Calculated properties

PET-OMAD-S (machine-learned potential) predicts that the neutral S self-interstitial in La5Pb3S (space group P63/mcm, no. 193) (36-atom simulation cell, with respect to the elemental phases) has an E_form of -2.45 eV.
DFT (r2SCAN) gives a neutral Fe monovacancy in Hf4FeIr3 (space group I4/mmm, no. 139) (Fe-rich) an E_form of 0.35 eV.